Calculated properties

Task: estimate the r2SCAN+U result for MnTi3V2(PO4)6 in No. 146.
Answer: d ln M/d ln V 0.04 and bulk modulus 127 GPa

Task: estimate the DFT-r2SCAN result for NbMnCoPt in No. 47.
Answer: d ln M/d ln V 1.70 and bulk modulus 187 GPa